First-principles data

Task: estimate the r2SCAN shifted to the HSE06 gap with spin–orbit coupling result for Ba2SrBi2 (P-3m1).
Answer: refractive index at 589 nm (across c) 3.45 and refractive index at 589 nm (along c) 3.48

Task: estimate the r2SCAN+rVV10 result for rhombohedral intermetallic Ta$_{7}$W (#166).
Answer: formation energy 0.0 eV/atom

Q: What does r²SCAN give for hexagonal Hf$_{4}$CuC$_{3}$ (hafnium copper carbide) (#194)?
A: The states at the Fermi level is 0.39 per eV per atom.

Task: estimate the DFT-LDA result for Mn3Co4Ga5 (P2/m).
Answer: twist of the spin spiral, by the generalised Bloch theorem 0 ° per nm

Q: What does r2SCAN+rVV10 give for monoclinic Tl$_{3}$ScIn$_{2}$Se$_{6}$ (thallium scandium indium selenide) (#12)?
A: The volume is 26 Å³/atom.

Q: What does r2SCAN+rVV10 give for monoclinic RbKGe$_{2}$Br$_{6}$ (#15)?
A: The electrons per atom (filled shells, Ge 4p) is 1.8, the electrons per atom (filled shells, Br 4p) is 5.4 and the band centre from the valence band top (filled shells, Br 4p) is -2.03 eV.

Q: What does r²SCAN give for enargite-type copper(I) tetrathiophosphate (+1.6% (001) biaxial strain, out-of-plane dimension fixed)?
A: The mean distance to the nearest neighbour is 2.171 Å, the shortest distance from S to its first shell of neighbours is 2.093 Å and the longest distance from S to its first shell of neighbours is 2.363 Å.

Task: estimate the r²SCAN result for stannite-type CuZn$_{2}$GaS$_{4}$.
Answer: quadrupole coupling size (Zn) 0.595 MHz, highest NQR line (Zn) 0.179 MHz, field gradient Vzz (Ga) -0.28 ×10²¹ V/m², field gradient's asymmetry (Ga) 0.00, quadrupole coupling size (Ga) 1.15 MHz and highest NQR line (Ga) 0.576 MHz